Simulation summary

Tersoff (force field) run on SiGe in P-6m2, -3.6% biaxial strain in the (10-10) plane, other dimensions held finished: energy relative to the unstrained cell = 39.65 meV/atom, mean in-plane stress, positive in tension = -8.946 GPa
GFN1-xTB (tight binding) run on CuAu-ordered GaInP2 in P-4m2, +1% (001) biaxial strain finished: energy relative to the unstrained cell = 1.380 meV/atom, mean in-plane stress, positive in tension = 0.917 GPa
PBE+D3(BJ) run on Hf3S2Se3Te in P3m1, +1.2% (0001) biaxial strain finished: energy relative to the unstrained cell = 2.753 meV/atom, mean in-plane stress, positive in tension = 1.436 GPa
DFT-PBEsol run on zinc-blende ZnO, -1.2% (001) biaxial strain finished: energy relative to the unstrained cell = 1.132 meV/atom, mean in-plane stress, positive in tension = -1.226 GPa
rigid-ion Morse (force field) run on θ-aluminum oxide in C2/m, +4.5% [010] uniaxial strain, lateral dimensions fixed finished: energy relative to the unstrained cell = 19.94 meV/atom, uniaxial stress, positive in tension = 15.13 GPa
EAM (force field) run on hexagonal close-packed rhenium, +2.4% (0001) biaxial strain finished: energy relative to the unstrained cell = 38.05 meV/atom, mean in-plane stress, positive in tension = 16.79 GPa
DFT-PBEsol run on CdS6Zn5 in P3m1, biaxially strained by +3% in the (0001) plane, cell otherwise fixed finished: energy relative to the unstrained cell = 17.29 meV/atom, mean in-plane stress, positive in tension = 4.500 GPa
DFT (LDA) run on wurtzite ZnTe in P63mc, +2.4% uniaxial strain along [0001] finished: energy relative to the unstrained cell = 4.567 meV/atom, uniaxial stress, positive in tension = 2.230 GPa
PET-MAD-S 1.6+D3(BJ) (machine-learned potential) run on rock-salt CaO in Fm-3m, +3% uniaxial strain along [001], other dimensions held finished: energy relative to the unstrained cell = 7.679 meV/atom, uniaxial stress, positive in tension = 5.672 GPa
CHGNet 0.3.0 (machine-learned potential) run on ZrNCl (zirconium nitride chloride), freestanding sheet, under an in-plane biaxial strain of -1.2% finished: energy relative to the unstrained cell = 1.967 meV/atom, mean in-plane stress, positive in tension = -1.093 N/m
DFT-PBEsol run on B1 lead(II) sulfide, under uniaxial strain of +1% in the [110] direction finished: energy relative to the unstrained cell = 0.469 meV/atom, uniaxial stress, positive in tension = 0.625 GPa
GFN1-xTB (tight binding) run on Nb in Im-3m, -3% uniaxial strain along [110], other dimensions held finished: energy relative to the unstrained cell = 7.357 meV/atom, uniaxial stress, positive in tension = -5.420 GPa